[r2SCAN with spin–orbit coupling] Fr2KYCl6 [Fm-3m]: band gap E_g including spin-orbit coupling (r2SCAN) = 5.74 eV
[DFT (r2SCAN)] Ta5Mo2 [R-3m]: electronic density of states near the Fermi level (within about 0.2 eV) = 0.934 states/eV per atom